DFT results

Crystal  Space group  Case  Functional  Remark  Result
Ru4TaNb3C6  P1  -  r2SCAN meta-GGA  -  volume per atom 11.9 A^3/atom
calcium lanthanum copper sulfide CaLa$_4$Cu$_6$S$_{10}$  P$\bar{1}$, no. 2  -  r2SCAN + SOC  -  undoped conductivity σ divided by scattering time τ at 900 K 0.00013 ×10¹⁸ per Ω m s
HfTiSSe3  Pm  sheet, 2 layers  r2SCAN+D3(BJ)  -  energy of cleavage 0.40 J/m2
Ti2CuGe  P4/mmm  +1% biaxial strain in the (001) plane, other dimensions held  HSE06 hybrid DFT  doubtful: differences from other cells or methods may come from unequal k-meshes, smearings or other settings  lowest zone-center optical phonon frequency (negative if imaginary) 120.9 cm^-1
Zr3InN  Pmmm  -  r2SCAN meta-GGA  -  absorptive part ε$_2$ of the interband dielectric function averaged from 800 to 2500 nm 30
manganese rhodium iridium sulfide MnRh$_2$IrS$_8$  P2/m, no. 10  -  r2SCAN meta-GGA  -  3p orbital population per S atom (occupied states) 4.3; occupied S 3p band centre relative to E$_F$ -5.35 eV
Fe2(HPO3)3  P63/m  -  r2SCAN + SOC  -  magnetic anisotropy energy density -0.10 MJ/m³; MCA energy -0.066 meV per magnetic atom
AcCl3  P63/m  interstitial Cl  r2SCAN+rVV10 with HSE06 band edges  further charges may be stable  E$_{ZPL}$ (electron capture, initial charge 0) 3.20 eV; average vibrational quantum for electron capture by a centre of charge 0 23 meV; photoluminescence peak energy for radiative recombination of a conduction-band electron with the defect in charge state 0 2.10 eV